Calculated properties

* W₂RuCo₂Si₄ (space group P3m1): r2SCAN+rVV10 (remark: doubtful: the gap is so narrow that the bands may be inverted) reciprocal of the direction-averaged inverse hole effective mass 0.993 m_0
* Al₇As₂Sb₅ (space group R3m): r2SCAN reciprocal of the direction-averaged inverse hole effective mass 0.254 m_0
* HfAuGa (space group F4̄3m): r2SCAN-L reciprocal of the direction-averaged inverse hole effective mass 0.515 m_0
* SbScO₃ (space group R3m): r2SCAN (remark: doubtful) reciprocal of the direction-averaged inverse hole effective mass 1.730 m_0
* Y₂Ga₂AlAs₅ (space group R3m): r2SCAN reciprocal of the direction-averaged inverse hole effective mass 0.287 m_0
* Hg₂Be₄Se₃Te₃ (space group P3m1): rSCAN (remark: doubtful: the gap is so narrow that the bands may be inverted) reciprocal of the direction-averaged inverse hole effective mass 0.290 m_0
* NaLiZnO₂ (space group P3m1): vdW-DF (remark: doubtful) reciprocal of the direction-averaged inverse hole effective mass 1.229 m_0
* CaMgBiCl (space group R-3m): LDA reciprocal of the direction-averaged inverse hole effective mass 0.291 m_0